formula & symmetry & case & functional & result \\
\hline
hexagonal Ti$_2$Ir$_3$Rh$_3$ & P-6m2 & Mn at the Ti position (site 2 of 2), 1 out of 6 & r2SCAN & mean density of states in a window of roughly ±0.4 eV centred on E$_F$ 0.762 states/eV per atom; spin polarisation of the electronic states near the Fermi level 2.80 %; total spin moment per cell 3.185 Bohr magnetons; largest local spin magnetic moment μ$_{spin}$ 3.693 Bohr magnetons \\
monoclinic InPd$_4$BiSb$_2$ & Cm & Imm2 site ordering & PBEsol & mean density of states in a window of roughly ±0.4 eV centred on E$_F$ 0.474 states/eV per atom \\
monoclinic Lu$_6$O$_3$N$_2$ & C2/m & (100)-plane biaxial strain: +1.5% & HSE12 & mean density of states in a window of roughly ±0.4 eV centred on E$_F$ 0.276 states/eV per atom \\
tetragonal AgCuGa$_4$ & P4/mmm & - & r2SCAN+rVV10 & mean density of states in a window of roughly ±0.4 eV centred on E$_F$ 0.272 states/eV per atom \\
orthorhombic LaAu$_2$Si$_2$ & Fmmm & - & LDA & mean density of states in a window of roughly ±0.4 eV centred on E$_F$ 0.279 states/eV per atom \\
AgNi2Au2Sn & Imm2 & - & r2SCAN & mean density of states in a window of roughly ±0.4 eV centred on E$_F$ 0.721 states/eV per atom; highest Γ-point phonon frequency of the simulation cell 277.6 1/cm \\
monoclinic TaW$_3$S$_3$Se$_5$ & Cm & neutral vacant Se site (site 1 of 5), 24 atoms per supercell & optB88-vdW & mean density of states in a window of roughly ±0.4 eV centred on E$_F$ 0.351 states/eV per atom \\
CsCl-type RuSi & Pm-3m & Au at the Ru position, 1 out of 16 & HSE06 & mean density of states in a window of roughly ±0.4 eV centred on E$_F$ 0.220 states/eV per atom \\